[r2SCAN] VRu2Ir6 [C2/m], 99Ru Mössbauer spectrum: ruthenium isomer shift referenced to metallic ruthenium = -0.10 mm/s, Ru quadrupole interaction eQV_zz = 0.14 mm/s, V_zz(Ru) = 1.78 ×10²¹ V/m², asymmetry parameter of the electric field gradient at Ru = 0.89